We ran r²SCAN on MgPd6Cu5 (space group Cmmm) and found that its Drude plasma energy ħΩ_p is 5.37 eV, its √⟨v_F²⟩ is 7.91 ×10⁵ m/s, its product of resistivity and mean free path is 14.0 ×10⁻¹⁶ Ω m², its ω_p,min is 5.33 eV, its largest intraband plasma frequency is 5.41 eV and its ρλ along the most favorable axis is 13.8 ×10⁻¹⁶ Ω m².

When Ga2Te3 (space group Cc) is calculated with r2SCAN+rVV10, the enthalpy of formation is -0.38 eV per atom. As measured, Ga2Te3 (α, F-43m) has a formation enthalpy of -239 kJ/mol.

We ran r2SCAN+rVV10 on monoclinic SnCaCl4 (space group C2/m, #12) and found that its valence-band density-of-states effective mass is 2.6 m_0, its effective density of states for holes at room temperature is 1e+20 per cm³ and its energy separation between the two highest valence bands is 1.53 eV.

When tetragonal SnPd6Nb (space group P4/mmm, #123) is calculated with r²SCAN, the avg. Im ε_inter for λ from 800 to 2500 nm is 43.

We ran r²SCAN on tetragonal Rh5Sc2B2As (space group P4/mbm, #127) and found that its interband imaginary permittivity ε″ at 3 eV is 16 and its interband imaginary permittivity ε″ at 5 eV is 13.

We ran r²SCAN on hexagonal PoO2 (space group P6_3/mmc, #194) (remark: the magnetic order is undecided) and found that its magnetic moment is 0.06 μB/atom.

When tetragonal La4CaN4 (space group I4/m, #87) is calculated with r²SCAN, the Fermi-level DOS projected onto Ca 3d orbitals (per eV per Ca atom) is 0.23, the Fermi-level DOS projected onto La 5d orbitals (per eV per La atom) is 0.42, the Fermi-level DOS projected onto La 4f orbitals (per eV per La atom) is 0.036 and the Fermi-level DOS projected onto N 2p orbitals (per eV per N atom) is 0.035.

When triclinic Cs3NiO4 (space group P-1, #2) is calculated with r2SCAN+U, the computed minimum direct band gap is 0.53 eV and the computed fundamental gap including spin–orbit effects is 0.52 eV.

We ran r2SCAN+rVV10 with HSE06 band edges on a Sn_i center in ilmenite-type SnTiO3 (space group R-3, #148) (remark: further charges may be stable) and found that its full width at half maximum of the emission band at room temperature for hole capture at charge +1 is 0.55 eV.

When RbGdTi2O6 (space group Cmc21) is calculated with r²SCAN, the elastic shear modulus is 56 GPa and the Young modulus is 139 GPa.

We ran r2SCAN+SOC on hole carriers in triclinic BaP8 (space group P-1, #2) (remark: The undoped crystal's own electrons and holes change the coefficient by 10 μV/K or more up to 10¹⁸ per cm³ at 900 K, and the second set's often at heavier doping and lower temperature too. Those values hang on the gap, and on giving electrons and holes the same relaxation time. r2SCAN usually makes a gap too narrow. HSE06 gives these bands a gap of 1.44 eV) and found that its thermoelectric power (TEP) at room temperature with doping of 1e+18 per cubic centimetre is 558 uV/K, its thermoelectric power (TEP) at room temperature with doping of 1e+19 per cubic centimetre is 361 uV/K, its thermoelectric power (TEP) at room temperature with doping of 1e+20 per cubic centimetre is 176 uV/K and its thermoelectric power (TEP) at room temperature with doping of 1e+21 per cubic centimetre is 32 uV/K.

We ran GGA-PBEsol on WC-type MoP and found that its density of states within about 0.4 eV of the Fermi energy is 0.402 states/eV per atom.